First-principles data

r2SCAN with HSE06 band edges predicts that Ag on Y's site in YAg2GaS4 (P1) (site 1a at 0.86 0.08 0.44, in the growth that favours it most) has an energy of formation for net charge -2 with the electron chemical potential at the VBM of 2.41 eV, an energy of formation for net charge -3 with the electron chemical potential at the VBM of 4.65 eV and an energy of formation for net charge -4 with the electron chemical potential at the VBM of 6.51 eV.
r2SCAN+rVV10 with HSE06 band edges predicts that interstitial H in Cu2MgSnTe4 (I-4) (in the growth that favours it most) has an energy of formation for net charge +1 with the electron chemical potential at the VBM of 1.32 eV, an energy of formation for net charge 0 with the electron chemical potential at the VBM of 2.01 eV and an energy of formation for net charge -1 with the electron chemical potential at the VBM of 3.08 eV.
r2SCAN+rVV10 with HSE06 band edges gives a Ge vacancy (V_{Ge}) in ordered Sn0.5Ge0.5Te (Pnma) (at the defect's most favorable μ limit) an energy of formation for net charge 0 with the electron chemical potential at the VBM of 0.21 eV, an energy of formation for net charge -1 with the electron chemical potential at the VBM of 0.22 eV and an energy of formation for net charge -2 with the electron chemical potential at the VBM of 0.27 eV.
r2SCAN+rVV10 with HSE06 band edges predicts that Se on W's site in 3R-WSe2 (R3m) (in the growth that favours it most) has an energy of formation for net charge +2 with the electron chemical potential at the VBM of 3.55 eV, an energy of formation for net charge +1 with the electron chemical potential at the VBM of 2.88 eV, an energy of formation for net charge 0 with the electron chemical potential at the VBM of 2.92 eV, an energy of formation for net charge -1 with the electron chemical potential at the VBM of 3.66 eV, an energy of formation for net charge -2 with the electron chemical potential at the VBM of 4.92 eV and an energy of formation for net charge -3 with the electron chemical potential at the VBM of 6.99 eV.
r2SCAN with HSE06 band edges predicts that F on O's site in La2Pd2O5 (P42/m) (site 2e at 0 0 0.25, in the growth that favours it most) (remark: further charges may be stable) has an energy of formation for net charge +1 with the electron chemical potential at the VBM of -0.87 eV.
r2SCAN+rVV10 with HSE06 band edges gives a Li-for-Cd substitution (Li_{Cd}) in Cu2CdSiTe2Se2 (Fmm2) (at the defect's most favorable μ limit) an energy of formation for net charge 0 with the electron chemical potential at the VBM of 0.63 eV and an energy of formation for net charge -1 with the electron chemical potential at the VBM of 0.68 eV.
r2SCAN+rVV10 with HSE06 band edges gives a Se-for-Br substitution (Se_{Br}) in RbTi2Br9 (P2/c) (2f (0.5, 0.46, 0.25), μi fixed by equilibrium with the decomposition products) an energy of formation for net charge +1 with the electron chemical potential at the VBM of 0.34 eV, an energy of formation for net charge 0 with the electron chemical potential at the VBM of 1.25 eV and an energy of formation for net charge -1 with the electron chemical potential at the VBM of 2.87 eV.
r2SCAN with HSE06 band edges predicts that interstitial Ta in Ca4Ta2O9 (P21/c) (in the growth that favours it most) has an energy of formation for net charge +4 with the electron chemical potential at the VBM of -10.48 eV, an energy of formation for net charge +2 with the electron chemical potential at the VBM of -1.41 eV and an energy of formation for net charge +1 with the electron chemical potential at the VBM of 2.91 eV.
r2SCAN+rVV10 with HSE06 band edges gives a Se vacancy (V_{Se}) in Cu2CdGeTeSe3 (Cm) (Wyckoff position 4b at (0.35, 0.27, 0.22), most favourable chemical potential limit for the defect) (remark: further charges may be stable) an energy of formation for net charge 0 with the electron chemical potential at the VBM of 1.71 eV.
r2SCAN with HSE06 band edges gives a native O interstitial (O_{i}) in lithium niobate-type zinc metagermanate (at the defect's most favorable μ limit) an energy of formation for net charge +2 with the electron chemical potential at the VBM of 2.46 eV, an energy of formation for net charge +1 with the electron chemical potential at the VBM of 3.17 eV, an energy of formation for net charge 0 with the electron chemical potential at the VBM of 4.23 eV, an energy of formation for net charge -1 with the electron chemical potential at the VBM of 7.83 eV and an energy of formation for net charge -2 with the electron chemical potential at the VBM of 10.62 eV.
r2SCAN with HSE06 band edges predicts that a Fe-for-Sn substitution (Fe_{Sn}) in Ti2SnO6 (P-31m) (at the defect's most favorable μ limit) (remark: further charges may be stable) has an energy of formation for net charge +2 with the electron chemical potential at the VBM of 0.24 eV, an energy of formation for net charge 0 with the electron chemical potential at the VBM of 2.09 eV and an energy of formation for net charge -1 with the electron chemical potential at the VBM of 2.84 eV.
r2SCAN with HSE06 band edges gives a Si-for-Al substitution (Si_{Al}) in chalcopyrite copper aluminum diselenide (at the defect's most favorable μ limit) (remark: further charges may be stable) an energy of formation for net charge +1 with the electron chemical potential at the VBM of -0.26 eV, an energy of formation for net charge 0 with the electron chemical potential at the VBM of 1.57 eV, an energy of formation for net charge -1 with the electron chemical potential at the VBM of 3.27 eV and an energy of formation for net charge -2 with the electron chemical potential at the VBM of 6.33 eV.